First-principles data

Task: estimate the r²SCAN+rVV10 result for LiInThCl6 (space group P-31c).
Answer: Li–Cl nearest-neighbor distance 2.58 Å, Th–Cl nearest-neighbor distance 2.69 Å and In–Cl nearest-neighbor distance 3.12 Å

Q: What does r2SCAN give for Mg2TiGa (space group P4/mmm)?
A: The dNN(Mg–Mg) is 2.90 Å and the Ti–Ga nearest-neighbor distance is 2.90 Å.

Q: What does r2SCAN give for calcium carbonate (space group P321, #150)?
A: The C–O nearest-neighbor distance is 1.29 Å and the Ca–O nearest-neighbor distance is 2.35 Å.

Q: What does r²SCAN+rVV10 give for MnFeTe4 (manganese iron telluride) (space group P2/m, #10)?
A: The Fe–Te nearest-neighbor distance is 2.65 Å and the Mn–Te nearest-neighbor distance is 2.69 Å.

Task: estimate the r²SCAN+rVV10 result for BiBa4AsO (space group I4mm, #107).
Answer: Ba–O nearest-neighbor distance 2.56 Å, Ba–As nearest-neighbor distance 3.26 Å and Ba–Bi nearest-neighbor distance 3.59 Å

Task: estimate the r²SCAN+rVV10 result for Pb2Se5 (space group P1).
Answer: dNN(Se–Se) 2.38 Å and Pb–Se nearest-neighbor distance 2.96 Å

Q: What does r2SCAN give for intermetallic YNiIr2Al4 (space group R-3m, #166)?
A: The Ni–Al nearest-neighbor distance is 2.42 Å, the Ir–Al nearest-neighbor distance is 2.51 Å and the Y–Al nearest-neighbor distance is 3.04 Å.

Q: What does r2SCAN give for Hf4InSnB2 (space group P-6m2)?
A: The Hf–B nearest-neighbor distance is 2.34 Å, the Hf–Sn nearest-neighbor distance is 3.10 Å and the Hf–In nearest-neighbor distance is 3.19 Å.